DFT results

CaGa4 (I4/mmm) by r2SCAN+rVV10 -> unit-cell volume (Z = 2) 195.7 Å³
Zr5GaSn3 (P63/mcm) by r2SCAN -> cell volume 385.9 Å³, number of atoms in the cell 18, volume per atom 21.44 Å³
monoclinic GeSH2 (Cm) by optB86b-vdW -> unit-cell volume 154.5 Å³, number of formula units Z 2
tetragonal CsMn2P2 (I4/mmm) by PW91 -> unit-cell volume (10 atoms) 215.3 Å³
TiNbCu4 (Immm) by PBEsol (remark: doubtful: it relaxed to a cell whose proportions differ from the given one's by over 8%) -> cell volume V (Z = 2) 155.9 Å³
monoclinic HfTi2SnC2Sb (P21/m) by r2SCAN -> volume of the unit cell (Z = 2) 229.9 Å³
monoclinic Ta7WC6Si2 (Cm) by PBE -> unit-cell volume 408.5 Å³, number of formula units Z 2
wurtzite ZnS by PET-MAD-S 1.6+D3(BJ) (machine-learned potential) -> unit cell volume (4 atoms) 77.19 Å³